First-principles data

1. HfMnCu4 in F-43m: r²SCAN mean Bader basin volume (Hf) 14.2 Å³, mean Bader basin volume (Mn) 13.6 Å³, mean Bader basin volume (Cu) 13.5 Å³
2. Pt₂Nd₃ in R-3: r²SCAN mean Bader basin volume (Nd) 23.1 Å³, mean Bader basin volume (Pt) 31.6 Å³
3. AlAc₂RbS₅ in I4/mcm: r2SCAN+rVV10 mean Bader basin volume (Rb) 25.9 Å³, mean Bader basin volume (Al) 5.0 Å³, mean Bader basin volume (Ac) 23.8 Å³, mean Bader basin volume (S) 31.3 Å³
4. C6H13FO5 in P21: r2SCAN+rVV10 mean Bader basin volume (C) 6.4 Å³, mean Bader basin volume (H) 4.4 Å³, mean Bader basin volume (O) 15.1 Å³, mean Bader basin volume (F) 15.1 Å³
5. RbGd(SO₄)₂·H₂O in P2₁/c: r²SCAN mean Bader basin volume (Rb) 25.9 Å³, mean Bader basin volume (Gd) 14.1 Å³, mean Bader basin volume (H) 2.1 Å³, mean Bader basin volume (S) 3.4 Å³, mean Bader basin volume (O) 15.7 Å³
6. Fe₄U₃Ge₄ in Immm: r²SCAN mean Bader basin volume (U) 21.0 Å³, mean Bader basin volume (Fe) 13.5 Å³, mean Bader basin volume (Ge) 19.3 Å³
7. C₁₄H₃₀CuN₈O₂S₂ in P-1: r2SCAN+rVV10 mean Bader basin volume (Cu) 10.5 Å³, mean Bader basin volume (C) 7.8 Å³, mean Bader basin volume (O) 16.1 Å³, mean Bader basin volume (N) 13.3 Å³, mean Bader basin volume (H) 5.6 Å³, mean Bader basin volume (S) 27.6 Å³
8. Ru₁₂Zr₂Si₇ in P-6: r²SCAN mean Bader basin volume (Zr) 14.2 Å³, mean Bader basin volume (Ru) 16.5 Å³, mean Bader basin volume (Si) 10.5 Å³
9. Ga₂Pt₆La₃ in Im-3m: r²SCAN mean Bader basin volume (La) 23.5 Å³, mean Bader basin volume (Pt) 21.0 Å³, mean Bader basin volume (Ga) 15.0 Å³
10. OsNiNpU in F-43m: r²SCAN mean Bader basin volume (U) 17.2 Å³, mean Bader basin volume (Np) 17.3 Å³, mean Bader basin volume (Ni) 11.9 Å³, mean Bader basin volume (Os) 18.1 Å³
11. Sc2Mg3In in Fmmm: r²SCAN mean Bader basin volume (Sc) 17.6 Å³, mean Bader basin volume (Mg) 12.5 Å³, mean Bader basin volume (In) 45.3 Å³
12. Na2LiUS4 in P2/m: r²SCAN mean Bader basin volume (Na) 9.3 Å³, mean Bader basin volume (Li) 3.9 Å³, mean Bader basin volume (U) 18.4 Å³, mean Bader basin volume (S) 32.7 Å³
13. TlAu₂Ba₆I₃ in C2/m: r2SCAN+rVV10 mean Bader basin volume (Ba) 31.9 Å³, mean Bader basin volume (Au) 47.0 Å³, mean Bader basin volume (Tl) 56.3 Å³, mean Bader basin volume (I) 54.2 Å³
14. VCu4ZnAl2 in P4/mmm: r²SCAN mean Bader basin volume (V) 11.1 Å³, mean Bader basin volume (Cu) 15.6 Å³, mean Bader basin volume (Zn) 12.4 Å³, mean Bader basin volume (Al) 8.5 Å³
15. Ga₂AuCuTe₄ in I-4: r2SCAN+rVV10 mean Bader basin volume (Cu) 16.9 Å³, mean Bader basin volume (Au) 28.6 Å³, mean Bader basin volume (Ga) 18.3 Å³, mean Bader basin volume (Te) 35.9 Å³
16. NpPdBr₆ in C2/m: r2SCAN+rVV10 mean Bader basin volume (Pd) 18.3 Å³, mean Bader basin volume (Np) 19.7 Å³, mean Bader basin volume (Br) 35.2 Å³
17. Hf3Zn2Al4 in C2/m: r²SCAN mean Bader basin volume (Hf) 16.2 Å³, mean Bader basin volume (Zn) 20.3 Å³, mean Bader basin volume (Al) 16.0 Å³
18. Rh₂SrAs₂ in P2₁/c: r²SCAN mean Bader basin volume (Sr) 19.1 Å³, mean Bader basin volume (Rh) 19.0 Å³, mean Bader basin volume (As) 21.9 Å³
19. Au₂Eu in Imma: r²SCAN mean Bader basin volume (Eu) 19.7 Å³, mean Bader basin volume (Au) 25.5 Å³
20. C₁₂H₂₈N₄O₂P₂ in P-1: r2SCAN+rVV10 mean Bader basin volume (C) 10.2 Å³, mean Bader basin volume (H) 6.6 Å³, mean Bader basin volume (P) 3.8 Å³, mean Bader basin volume (O) 17.9 Å³, mean Bader basin volume (N) 11.9 Å³
21. Sc₄C₂PS in P-6m2: r²SCAN mean Bader basin volume (Sc) 9.8 Å³, mean Bader basin volume (C) 17.9 Å³, mean Bader basin volume (P) 25.5 Å³, mean Bader basin volume (S) 23.2 Å³
22. NaKSi₂O₅ in P2₁/c: r²SCAN mean Bader basin volume (K) 19.9 Å³, mean Bader basin volume (Na) 8.3 Å³, mean Bader basin volume (Si) 2.8 Å³, mean Bader basin volume (O) 17.6 Å³
23. ZnY₄Te in Pnma: r²SCAN mean Bader basin volume (Y) 22.5 Å³, mean Bader basin volume (Zn) 34.2 Å³, mean Bader basin volume (Te) 40.1 Å³
24. HgTl₂TeSe in P2₁/m: r2SCAN+rVV10 mean Bader basin volume (Tl) 30.6 Å³, mean Bader basin volume (Hg) 25.0 Å³, mean Bader basin volume (Te) 37.3 Å³, mean Bader basin volume (Se) 31.7 Å³
25. TaAg₃Br₂Cl₆ in C2/m: r2SCAN+rVV10 mean Bader basin volume (Ag) 20.9 Å³, mean Bader basin volume (Ta) 10.9 Å³, mean Bader basin volume (Br) 34.4 Å³, mean Bader basin volume (Cl) 27.1 Å³
26. Zn₅Ta₄ in I4/mmm: r²SCAN mean Bader basin volume (Ta) 16.8 Å³, mean Bader basin volume (Zn) 15.3 Å³
27. ZnBa₂TeSe₅ in Cmc2₁: r2SCAN+rVV10 mean Bader basin volume (Ba) 26.8 Å³, mean Bader basin volume (Zn) 15.2 Å³, mean Bader basin volume (Te) 22.8 Å³, mean Bader basin volume (Se) 33.4 Å³
28. ZnCaGe in P-6m2: r²SCAN mean Bader basin volume (Ca) 14.6 Å³, mean Bader basin volume (Zn) 20.3 Å³, mean Bader basin volume (Ge) 30.6 Å³
29. ZnCu₅Pd₂ in Pbam: r²SCAN mean Bader basin volume (Pd) 15.9 Å³, mean Bader basin volume (Cu) 11.5 Å³, mean Bader basin volume (Zn) 11.2 Å³
30. CsTlWBr6 in P-31c: r2SCAN+U+rVV10 mean Bader basin volume (Cs) 39.3 Å³, mean Bader basin volume (Tl) 34.8 Å³, mean Bader basin volume (W) 14.5 Å³, mean Bader basin volume (Br) 40.0 Å³
31. ZrVP₂O₈ in C2/m: r2SCAN+U mean Bader basin volume (Zr) 10.2 Å³, mean Bader basin volume (V) 10.5 Å³, mean Bader basin volume (P) 2.8 Å³, mean Bader basin volume (O) 14.6 Å³
32. InCu₂PdSc₄ in R-3m: r²SCAN mean Bader basin volume (Sc) 11.8 Å³, mean Bader basin volume (Pd) 28.3 Å³, mean Bader basin volume (Cu) 22.3 Å³, mean Bader basin volume (In) 28.6 Å³